Calculated properties

molybdenum diphosphide (MoP₂) (C2/m, monoclinic), under 3 GPa pressure by r²SCAN -> longest P–neighbour distance in the first coordination sphere 2.732 Å, relative volume change -1.568 %